First-principles data

Ge1 Se1 [C2/m, no. 12]
functional: optB86b-vdW
magnetic moment: 0.00 μB/formula unit

Pd8 Pu1 [I4/mmm, no. 139]
functional: r2SCAN
remark: the magnetic order is undecided
magnetic moment: 0.00 μB/formula unit